First-principles data

- TiO glass (atomic ratio Ti:O = 33.3:66.7), Cl atom occupying an O site, mean over sites: DFT-HSE06 (remark: this method failed its lab check; a learned potential made the glass; the carrier often lies away from the defect) ε(1+/1-) − Ev 3.60 eV, Ec − ε(1+/1-) 0.64 eV
- Sm(IO3)3 (space group P21/c), S on O's site, site 4e at 0.36 0.66 0.05: r2SCAN with HSE06 band edges (remark: further charges may be stable) ZPL energy for electron capture by the +1 charge state 2.68 eV, dFC (electron capture, initial charge state +1) 0.88 eV, avg. phonon energy (e⁻ capture at q = +1) 55 meV, Huang–Rhys factor S (lower bound, electron capture, q = +1) 16.0, classical barrier height Eb for radiationless electron capture at defect charge +1 0.93 eV, PL band maximum ħω_max for radiative capture of a CBM electron in charge state +1 1.81 eV
- Rb2EuP4O12 (space group I-4): r2SCAN shifted to the HSE06 gap ordinary refractive index at 589 nm 1.56, n (E ∥ c, λ = 589 nm) 1.57
- V5W4Mo (space group P4/mmm): DFT-r2SCAN real part of the dielectric constant at a wavelength of 633 nm 1.1, imaginary part of the dielectric function at 633 nm 26